MnAu7In2Sb2 (I4/mmm) by DFT (r2SCAN) → unit cell volume (Z = 2) 534.2 Å³
Ta2VC2 (Cmcm) by DFT (r2SCAN) → unit cell volume 231.0 Å³, number of atoms in the cell 20, volume per atom 11.55 Å³
Ta2Nb4C3P3 (C2/c) by DFT (r2SCAN) → unit-cell volume 652.8 Å³, number of formula units Z 4
I1 N3 Rb2 (P4/mbm, No. 127) by PET-OMAD-S (machine-learned potential) → volume of the conventional unit cell (12 atoms) 307.7 Å³
Co1 Ga8 Pt1 (Cmmm, No. 65) by DFT (r2SCAN) → unit-cell volume (Z = 2) 353.3 Å³, volume per atom 17.66 Å³
zinc-blende CuBr by PET-OMAD-S (machine-learned potential) → volume of the conventional unit cell (8 atoms) 174.4 Å³
TiMoC2 (I41/amd) by DFT (r2SCAN) → unit-cell volume (Z = 4) 162.4 Å³
Br1 Cl3 La4 (R-3m, No. 166) by r²SCAN+rVV10 → cell volume V (hexagonal axes) 620.2 Å³, number of atoms in the cell 24, volume per atom 25.84 Å³
Hf1 O4 Si1 (C2221, No. 20) by DFT-PBE → volume of the unit cell 1028 Å³, number of atoms in the cell 48
Cd1 F6 Pb1 (R-3, No. 148) by r²SCAN+rVV10 → volume of the unit cell (hexagonal axes) 355.7 Å³, number of atoms in the cell 24
Sr2MnNpO6 (P21/c) by r²SCAN+U → volume of the unit cell (Z = 2) 279.6 Å³
ZrNbVW (F-43m) by AM05 → unit cell volume (Z = 4) 267.0 Å³
La1 N6 Nb1 Ta2 (Pnma, No. 62) by DFT (r2SCAN) → unit cell volume 1034 Å³, number of formula units Z 8
TlBrO3 (R3m) by DFT (r2SCAN) → cell volume V (hexagonal axes, Z = 3) 266.6 Å³, volume per atom 17.77 Å³
Fe11Si (Cmmm) by DFT-PBEsol → unit cell volume (24 atoms) 260.4 Å³
As2TeSe2 (R-3m) by r²SCAN+rVV10 → volume of the conventional unit cell (hexagonal axes) 369.9 Å³, number of formula units Z 3
Ga2BNAs2 (P3m1) by PET-OMat-S (machine-learned potential) → conventional cell volume 194.8 Å³, number of formula units Z 2
Ba3Ni2O6 (I4/mmm) by DFT-PBEsol → unit cell volume 320.7 Å³, number of atoms in the cell 22
α-cristobalite GeO2 (P41212, No. 92) by DFT (LDA) → unit cell volume (Z = 4) 164.6 Å³
Al2 Mo1 Ta3 W2 (I4mm, No. 107) by DFT-PBEsol → unit-cell volume 259.6 Å³, number of atoms in the cell 16
InGa4PAs4 (R3m) by GFN1-xTB (tight binding) → unit-cell volume (hexagonal axes, 30 atoms) 718.3 Å³, volume per atom 23.94 Å³
C1 Mg1 Sn3 (Pm-3m, No. 221) by PET-MAD-S 1.6 (machine-learned potential) → volume of the conventional unit cell 109.2 Å³, number of formula units Z 1, volume per atom 21.84 Å³
antiperovskite MgNi3C by rVV10 → conventional cell volume 56.60 Å³, number of atoms in the cell 5
Lu1 Sb1 Se1 (I4/mmm, No. 139) by DFT (r2SCAN) → unit cell volume (Z = 4) 293.3 Å³
La1 Ni1 Pt1 Sn1 (R3m, No. 160) by PET-OMat-S (machine-learned potential) → unit cell volume (hexagonal axes) 260.1 Å³, number of formula units Z 3, volume per atom 21.68 Å³
La4Nb4W5O27 (Cmmm) by DFT (r2SCAN) → cell volume (Z = 2) 1094 Å³
C1 Ge1 Sn2 (R3m, No. 160) by DFT (LDA) → volume of the unit cell (hexagonal axes) 255.7 Å³, number of formula units Z 3
At1 H1 O3 (P212121, No. 19) by r²SCAN+D4 → conventional cell volume 243.4 Å³, number of formula units Z 4, volume per atom 12.17 Å³
Mo1 Nb1 Ni1 Ru1 (F-43m, No. 216) by vdW-DF3-opt1 → volume of the unit cell 228.1 Å³, number of formula units Z 4
CaNiPd3Ga6 (P-6m2) by DFT-PBEsol → volume of the unit cell 176.8 Å³, number of atoms in the cell 11
Cd1 Mg1 S2 (Pmn21, No. 31) by DFT-PBEsol → conventional cell volume 188.7 Å³, number of formula units Z 2
Lu2 Pd3 Si4 Zn1 (P-4m2, No. 115) by DFT (LDA) → cell volume V (Z = 1) 158.9 Å³, volume per atom 15.89 Å³